First-principles data

Calculations on pyrochlore Pr2Ru2O7 with DFT (r2SCAN) yield a mean vibrational frequency of 330 cm⁻¹, a Debye temperature from the mean phonon frequency of 634 K, a widest phononic band gap of 0 cm⁻¹, a zero-point vibrational energy of 61.4 meV/atom and a cV(298 K) of 0.365 J/(g K).